DD-RSH-CAM run on YPtSb in F-43m, Te on Sb's site (remark: further charges may be stable) finished: (+1/0) level relative to the valence band maximum = 0.66 eV, (+1/0) level's depth below the conduction band minimum = 0.00 eV
r2SCAN+rVV10 with HSE06 band edges run on AcBi3S6 in P21/m, Mn on Bi's site, site 2e at 0.34 0.25 0.9 (remark: further charges may be stable) finished: (+3/+1) level relative to the valence band maximum = 0.17 eV, (+3/+1) level's depth below the conduction band minimum = 1.87 eV, (+1/0) level relative to the valence band maximum = 0.46 eV, (+1/0) level's depth below the conduction band minimum = 1.58 eV, (0/-1) level relative to the valence band maximum = 0.81 eV, (0/-1) level's depth below the conduction band minimum = 1.23 eV